Calculated properties

PBEsol+DMFT predicts that Y3TiCo8 (R3m) (at 2.5 GPa) has a largest persistent d-electron local moment in the paramagnet of 0.362 μ_B, a maximum instantaneous local moment of a d shell of 1.653 μ_B and a QP mass enhancement of 1.583. PBEsol+DMFT predicts that half-Heusler MnRhSb has a largest persistent d-electron local moment in the paramagnet of 3.695 μ_B and a maximum instantaneous local moment of a d shell of 3.836 μ_B. PBEsol+DMFT predicts that the palladium antimonide PdSb$_{2}$ (Pnnm) has a largest persistent d-electron local moment in the paramagnet of 0.012 μ_B, a maximum instantaneous local moment of a d shell of 0.774 μ_B and a QP mass enhancement of 1.009. PBEsol+DMFT gives Ca2Co2SiN (Immm) a largest persistent d-electron local moment in the paramagnet of 0.208 μ_B, a maximum instantaneous local moment of a d shell of 1.408 μ_B and a QP mass enhancement of 1.419. PBEsol+DMFT gives TaMo$_{3}$Ge$_{4}$Si$_{4}$ (Pm) a largest persistent d-electron local moment in the paramagnet of 0.070 μ_B and a maximum instantaneous local moment of a d shell of 1.724 μ_B. PBEsol+DMFT predicts that the zirconium ruthenium silicide Zr$_{3}$RuSi$_{3}$ (C2/m) has a largest persistent d-electron local moment in the paramagnet of 0.078 μ_B, a maximum instantaneous local moment of a d shell of 1.446 μ_B and a QP mass enhancement of 1.033. PBEsol+DMFT gives Hf$_{2}$CoAl$_{3}$ intermetallic (Cmmm) a largest persistent d-electron local moment in the paramagnet of 0.482 μ_B, a maximum instantaneous local moment of a d shell of 1.519 μ_B and a QP mass enhancement of 1.359. PBEsol+DMFT gives Sc$_{2}$HfTiRu$_{2}$Co$_{2}$ (P4mm) ([001]–[110] shear strain: +2.25%) a largest persistent d-electron local moment in the paramagnet of 0.272 μ_B, a maximum instantaneous local moment of a d shell of 1.576 μ_B and a QP mass enhancement of 1.419. PBEsol+DMFT predicts that Ba2VO3H (Immm) has a largest persistent d-electron local moment in the paramagnet of 1.971 μ_B and a maximum instantaneous local moment of a d shell of 2.215 μ_B. PBEsol+DMFT predicts that ordered Hf$_{0.8}$Zr$_{0.2}$Co (P4/mmm) has a largest persistent d-electron local moment in the paramagnet of 0.510 μ_B, a maximum instantaneous local moment of a d shell of 1.502 μ_B and a QP mass enhancement of 1.677. PBEsol+DMFT gives the silver manganese titanium selenide AgMnTiSe$_{4}$ (Imma) a largest persistent d-electron local moment in the paramagnet of 3.742 μ_B and a maximum instantaneous local moment of a d shell of 3.892 μ_B. PBEsol+DMFT predicts that TaNbCr3Co (P2/m) (1 + 1 superlattice) has a largest persistent d-electron local moment in the paramagnet of 0.339 μ_B, a maximum instantaneous local moment of a d shell of 1.976 μ_B and a QP mass enhancement of 1.306. PBEsol+DMFT predicts that CrRu$_{3}$ intermetallic (Pm-3m) has a largest persistent d-electron local moment in the paramagnet of 0.542 μ_B, a maximum instantaneous local moment of a d shell of 2.161 μ_B and a QP mass enhancement of 1.332. PBEsol+DMFT predicts that the iron aluminum boride Fe$_{2}$AlB$_{2}$ (Cmmm) ([100]–[001] shear strain: +5.4%) has a largest persistent d-electron local moment in the paramagnet of 0.657 μ_B, a maximum instantaneous local moment of a d shell of 1.765 μ_B and a QP mass enhancement of 2.125. PBEsol+DMFT predicts that the (1 1 0) facet of MnAl$_{4}$ intermetallic (I4/m) (film thickness 8.8 Å) has a largest persistent d-electron local moment in the paramagnet of 1.996 μ_B and a maximum instantaneous local moment of a d shell of 2.590 μ_B. PBEsol+DMFT gives the calcium copper oxide CaCuO$_{2}$ (P4/mmm) (+1.6% biaxial strain parallel to (110)) a largest persistent d-electron local moment in the paramagnet of 0.237 μ_B, a maximum instantaneous local moment of a d shell of 0.791 μ_B and a QP mass enhancement of 2.071.